Calculated properties

When Hg2V7 (I4/mmm, No. 139) is calculated with r2SCAN meta-GGA, the unit-cell volume is 277.2 Å³, the number of formula units Z is 2 and the volume per atom is 15.40 Å³.

When Co2BaF6 (P-31m, No. 162) is calculated with HSE06 hybrid DFT, the unit-cell volume is 142.5 Å³ and the number of formula units Z is 1.

When NbAl (Cmmm) is calculated with DFT (PBEsol), the unit-cell volume is 65.55 Å³ and the number of formula units Z is 2.

We ran HSE06 hybrid DFT on GaAlCu2Se2Te2 (C2, No. 5) and found that its unit-cell volume (16 atoms) is 397.0 Å³ and its volume per atom is 24.81 Å³.

When VOF2 (Cc, No. 9) is calculated with r²SCAN+U, the unit-cell volume (16 atoms) is 196.2 Å³ and the volume per atom is 12.26 Å³.

When HgCd3Se4 (Cm, No. 8) is calculated with PET-OMAD-S (machine-learned potential), the unit-cell volume is 452.8 Å³ and the number of atoms in the cell is 16.

We ran r²SCAN+rVV10 on CdZnSi2P4 (I-4) and found that its unit-cell volume is 318.4 Å³ and its number of atoms in the cell is 16.

When 2H delafossite AlCuO2 is calculated with AM05, the unit-cell volume is 79.58 Å³ and the number of atoms in the cell is 8.

We ran MACE-MPA-0 (machine-learned potential) on Y2ScLuO6 (Cm, No. 8) and found that its unit-cell volume (Z = 2) is 287.2 Å³ and its volume per atom is 14.36 Å³.

We ran r²SCAN-L on Ti4GePN2 (P-6m2, No. 187) and found that its unit-cell volume is 100.4 Å³ and its number of formula units Z is 1.

When CuAu-ordered Ga2PAs (P-4m2, No. 115) is calculated with DFT (PBEsol), the unit-cell volume is 85.35 Å³, the number of formula units Z is 1 and the volume per atom is 21.34 Å³.

When CrMg3O6 (R3, No. 146) is calculated with r2SCAN meta-GGA, the unit-cell volume (hexagonal axes, 30 atoms) is 297.6 Å³.

When vacancy-ordered double perovskite Rb2TiCl6 (Fm-3m) is calculated with PET-MAD-S 1.6 (machine-learned potential), the unit-cell volume (Z = 4) is 1004 Å³.

When TiRbF4 (P4/mmm, No. 123) is calculated with HSE06 hybrid DFT, the unit-cell volume (6 atoms) is 104.0 Å³ and the volume per atom is 17.33 Å³.

When Mo2W2S5Se3 (Cm, No. 8) is calculated with GFN1-xTB (tight binding), the unit-cell volume is 431.6 Å³ and the number of atoms in the cell is 24.

We ran r2SCAN meta-GGA on Cs2Ba2Te3 (I4/mmm) and found that its unit-cell volume (14 atoms) is 796.6 Å³ and its volume per atom is 56.90 Å³.

When Zr2Si3C5 (Imm2, No. 44) is calculated with r2SCAN meta-GGA, the unit-cell volume is 233.9 Å³, the number of formula units Z is 2 and the volume per atom is 11.70 Å³.

When ZrPbO3 (Amm2, No. 38) is calculated with r2SCAN meta-GGA, the unit-cell volume (10 atoms) is 146.9 Å³ and the volume per atom is 14.69 Å³.

We ran r2SCAN meta-GGA on Cd2PbSiP4 (I-42m) and found that its unit-cell volume (Z = 2) is 383.8 Å³.

When Zn5SeTe4 (Cm, No. 8) is calculated with CHGNet 0.3.0 (machine-learned potential), the unit-cell volume is 568.3 Å³ and the number of formula units Z is 2.

When Bi3Rh2I2 (R-3m, No. 166) is calculated with r²SCAN+D4, the unit-cell volume (hexagonal axes, 21 atoms) is 592.2 Å³.

When BaCaNb2B8 (Immm) is calculated with r²SCAN+SOC, the unit-cell volume is 270.7 Å³ and the number of formula units Z is 2.

We ran DFT (PBEsol) on NbTaC2 (Pmmn, No. 59) and found that its unit-cell volume (8 atoms) is 87.85 Å³.

When Fe3TmSi2 (Pmmn, No. 59) is calculated with r2SCAN meta-GGA, the unit-cell volume (Z = 6) is 515.9 Å³ and the volume per atom is 14.33 Å³.